crystal; symmetry; functional; remark; result
L21 ScAu₂In; -; DFT (r2SCAN); -; "shear modulus G 25.3 GPa; Young's modulus E 70.9 GPa; Poisson ratio (ν) 0.40; mass density 12 g/cm3; bulk modulus (K) 117 GPa; universal anisotropy index (5G_V/GR + KV/KR − 6) 7.0"
F4̄3m CdTe(110) on top of P3̄1m BaSb₂O₆(101̄1); -; r²SCAN+rVV10 with HSE06 band edges; -; "ΔEv (film relative to the substrate) 3.21 eV; ΔEc (film relative to the substrate) -0.36 eV"
Ba3ZnGe3; C2/m; DFT (r2SCAN); -; N(EF) 0.13 per eV per atom
RbGaAs₂O₇; P1̄; hybrid DFT (HSE06); -; "calculated smallest direct band-gap energy Eg,dir 5.07 eV; calculated E_gap with SO coupling 5.00 eV"
Si(110)/NiSi interface, with Ag segregation; -; DFT (r2SCAN); -; interfacial energy per unit area (γ_int) 1.42 J/m^2
LiYAsH; P4/nmm; r²SCAN+rVV10; -; compression modulus 71 GPa
MgScMoO₄; Imma; r²SCAN+U; -; magnetic moment 0.0 μB per atom
RuZn₂Ga; P2₁/m; DFT (r2SCAN); -; "average Bader volume per Ru atom 17.7 Å3; average Bader volume per Zn atom 12.3 Å3; average Bader volume per Ga atom 13.0 Å3"
spinel cadmium indate; Fd3̄m; Boltzmann equation in r²SCAN; -; "proportion of κL due to wave-like phonon tunnelling at room temperature (Boltzmann equation, r2SCAN) 3.18 %; ratio of maximum to minimum directional lattice thermal conductivity at room temperature from the Boltzmann transport equation with the r2SCAN functional 1.00; κ_lat along the lowest-conductivity axis (T = 300 K, BTE, r²SCAN) 16.59 W m-1 K-1; mean fractional phonon linewidth ⟨Γ/ω⟩ at room temperature from r²SCAN 1.4 %; r²SCAN-calculated mean κph at room temperature 16.59 W m-1 K-1"
Sr₃O(CO₄); I4/mcm; r²SCAN shifted to the HSE06 gap; -; "direct absorption onset at α = 1 μm⁻¹ 6.87 eV; calculated absorption threshold measured from the band-gap energy 0.29 eV; direct absorption onset at α = 10 μm⁻¹ 7.19 eV; direct optical absorption coefficient α at λ = 589 nm 0.00 per μm; ideal PCE at 0.5 μm absorber thickness (direct transitions only) 0.0 %"
Ca3InH2; Cmcm; DFT (r2SCAN); -; "modulus of the hydrogen nuclear quadrupole coupling e²Qq/h 0.0033 MHz; position of the highest-frequency peak in the hydrogen NQR spectrum 0.0029 MHz"
Sr2Mn3O8; C2/m; r²SCAN+U; -; mean atomic volume 13 Å^3/atom
Cs3Sr2UTe6; C2/m; r²SCAN+rVV10; -; magnetic moment 0.0 μB per atom
Rb₂VCl₃F; Immm; hybrid DFT (HSE06); not the ground state; formation energy per atom -2.3 eV per atom
Sr2Zn3Sn; Fmmm; DFT (r2SCAN); -; "average net Bader charge per Sr atom 1.37 e; average net Bader charge per Zn atom -0.52 e; average net Bader charge per Sn atom -1.17 e"
LuAlCO; P6₃mc; hybrid DFT (HSE06); -; calculated bandgap 2.3 eV
Ti₆IrGa; Pm3̄; DFT (r2SCAN); -; "magnetisation μ0M 0.33 T; DOS spin polarization at EF -16 %"
BaMnO₂At; Cmcm; r²SCAN+U+rVV10 shifted to the HSE06 gap; -; "na(589 nm) 2.12; refractive index for 589 nm light polarised parallel to the b-axis 2.04; n (E ∥ c, λ = 589 nm) 2.17"
BeB₂O₄; R3̄; DFT (r2SCAN); -; "mass density 3.16 g/cm3; formation energy ΔEcp relative to the most competing phases -25 meV/atom; atomization energy per atom 6.64 eV per atom"
Zn₂PN₃; Cmc2₁; G₀W₀@r²SCAN (with r²SCAN's spin-orbit coupling added); -; "minimum vertical band gap from one-shot GW with spin-orbit coupling 5.23 eV; calculated energy difference between the lowest direct and fundamental quasiparticle gaps (G₀W₀ including spin–orbit coupling) 0.82 eV"
MnZn₂; I4/mmm; DFT (r2SCAN); -; "unscreened Drude plasma energy 7.52 eV; energy of the lowest plasmon mode 13.59 eV; plasmonic quality factor −ε1/ε2 at 633 nm 0.44; solar absorptance of an opaque sample 32 %; visible light transmittance of a 10 nm film 27 %; hyperbolic bandwidth 0.00 eV"
Sc8Mn3SnN2; Amm2; DFT (r2SCAN); -; "mass density 3.995 g/cm3; ⟨dNN⟩ 2.435 Å; unit-cell parameter a 6.108 Å; b-axis lattice constant 6.106 Å; unit-cell edge length c 14.96 Å; average Mn-site bond length (9 nearest neighbors) 3.060 Å"
KTlCdSe₂; C2/m; r²SCAN+rVV10; -; electron effective mass 0.59 m0
Na3AuSe2; R-3c; hybrid DFT (HSE06); -; calculated bandgap 2.9 eV